{"formula": "Sr4PtN", "sg": "C2/c", "xc": "DFT-r2SCAN", "DOS at the Fermi level [per eV per atom]": 0.48}
{"formula": "monoclinic Mn2Zr2C3", "sg": "C2/m", "xc": "DFT-r2SCAN", "DOS at the Fermi level [per eV per atom]": 0.095}
{"formula": "orthorhombic indium metal", "sg": "Fddd", "xc": "DFT-r2SCAN", "DOS at the Fermi level [per eV per atom]": 0.41}
{"formula": "tetragonal Ga2ZnRhBa", "sg": "P4/mmm", "xc": "DFT-r2SCAN", "DOS at the Fermi level [per eV per atom]": 0.65}
{"formula": "orthorhombic FeV2Ge", "sg": "Ama2", "xc": "DFT-r2SCAN", "DOS at the Fermi level [per eV per atom]": 0.58}
{"formula": "Hf3V2Ge3", "sg": "P63/mcm", "xc": "DFT-r2SCAN", "DOS at the Fermi level [per eV per atom]": 0.38}
{"formula": "tetragonal GaMoZr2", "sg": "P4/mmm", "xc": "DFT-r2SCAN", "DOS at the Fermi level [per eV per atom]": 0.58}
{"formula": "monoclinic Zn3Ni2Zr2", "sg": "C2/m", "xc": "DFT-r2SCAN", "DOS at the Fermi level [per eV per atom]": 0.58}
{"formula": "tetragonal InZn3Ba2Ge4", "sg": "P-4m2", "xc": "DFT-r2SCAN", "DOS at the Fermi level [per eV per atom]": 0.21}
{"formula": "hexagonal Al3CoY3Si2", "sg": "P-62m", "xc": "DFT-r2SCAN", "DOS at the Fermi level [per eV per atom]": 0.26}
{"formula": "orthorhombic AlMg14Ca", "sg": "Amm2", "xc": "DFT-r2SCAN", "DOS at the Fermi level [per eV per atom]": 0.44}
{"formula": "orthorhombic Zr2Sc3Y", "sg": "Cmcm", "xc": "DFT-r2SCAN", "DOS at the Fermi level [per eV per atom]": 1.34}
{"formula": "tetragonal RhTa4Si", "sg": "P4/mcc", "xc": "DFT-r2SCAN", "DOS at the Fermi level [per eV per atom]": 1.01}
{"formula": "Pd15Cu4In", "sg": "P4/mmm", "xc": "DFT-r2SCAN", "DOS at the Fermi level [per eV per atom]": 0.99}
{"formula": "cubic ScCu6O8", "sg": "Fm-3m", "xc": "DFT-r2SCAN", "DOS at the Fermi level [per eV per atom]": 0.10}
{"formula": "tetragonal InZr3N", "sg": "P4/mbm", "xc": "DFT-r2SCAN", "DOS at the Fermi level [per eV per atom]": 0.47}
{"formula": "trigonal CuRhSr6", "sg": "P-31c", "xc": "DFT-r2SCAN", "DOS at the Fermi level [per eV per atom]": 0.70}
{"formula": "Hf8C3N4", "sg": "C2/m", "xc": "DFT-r2SCAN", "DOS at the Fermi level [per eV per atom]": 0.18}
{"formula": "triclinic Co2SrSbF8", "sg": "P-1", "xc": "r2SCAN+U", "DOS at the Fermi level [per eV per atom]": 0.55}
{"formula": "orthorhombic GaPt9La2", "sg": "Cmmm", "xc": "DFT-r2SCAN", "DOS at the Fermi level [per eV per atom]": 0.49}
{"formula": "RbCuTiSe2S", "sg": "Cmcm", "xc": "DFT-r2SCAN", "DOS at the Fermi level [per eV per atom]": 0.090}
{"formula": "Sc4CON2", "sg": "I4/mmm", "xc": "DFT-r2SCAN", "DOS at the Fermi level [per eV per atom]": 0.014}
{"formula": "orthorhombic Al4PtRu3", "sg": "Pmmm", "xc": "DFT-r2SCAN", "DOS at the Fermi level [per eV per atom]": 0.49}
{"formula": "monoclinic Ga3Nb4Ta2C3", "sg": "C2/c", "xc": "DFT-r2SCAN", "DOS at the Fermi level [per eV per atom]": 0.41}